Computed values

With r²SCAN, we obtain for La2OSeF2 in P63/m a m_n* parallel to the (001) plane of 2.1 m0 and a c-axis electron effective mass of 0.44 m0.

With r²SCAN, we obtain for AgSbS2 in #13 a m_e* at 8° from a of 0.26 m0, an electron effective mass along the b axis of 0.49 m0 and an electron m* at 8° relative to the a–b plane normal of 1.4 m0.

Calculations on PmBr2Cl in #63 with r²SCAN+rVV10 yield an electron effective mass along the b axis of 1.2 m0, an electron effective mass m_e* along the a direction of 1.2 m0 and a c-axis electron effective mass of 1.5 m0.

Calculations on BaSc2Se4 in Pnma with r²SCAN+rVV10 yield an electron effective mass along the b axis of 0.31 m0, a c-axis electron effective mass of 0.84 m0 and an electron effective mass m_e* along the a direction of 1.4 m0.

Calculations on ZnMnSnF6 in #163 with r²SCAN+U yield a m_n* parallel to the (001) plane of 0.63 m0 and a c-axis electron effective mass of 0.56 m0.

With r²SCAN, we obtain for Na2CaHfS4 in P2/m an electron effective mass along the b axis of 0.28 m0, an effective mass m_n* for electrons 2° away from [101] of 1.0 m0 and an electron effective mass along [10−1] of 7.1 m0.

With r²SCAN, we obtain for LiMgScF6 in #102 a m_n* parallel to the (001) plane of 15 m0 and a c-axis electron effective mass of 15 m0.

With r²SCAN, we obtain for GeSi7O16 in #152 a m_n* parallel to the (001) plane of 0.58 m0 and a c-axis electron effective mass of 0.57 m0.

With r²SCAN+U, we obtain for NiRhTeO6 in P42nm a m_n* parallel to the (001) plane of 5.1 m0 and a c-axis electron effective mass of 8.9 m0.

With r²SCAN, we obtain for LiIO3 in #86 a m_n* parallel to the (001) plane of 5.2 m0 and a c-axis electron effective mass of 1.2 m0.

Calculations on NaAgPb2Br6 in R3 with r²SCAN+rVV10 yield a m_n* parallel to the (001) plane of 1.1 m0 and a c-axis electron effective mass of 0.97 m0.

Calculations on Yb2(C2O4)(HPO3)2·4H2O in #2 with r²SCAN yield an effective mass m_n* for electrons 9° away from [101] of 23 m0.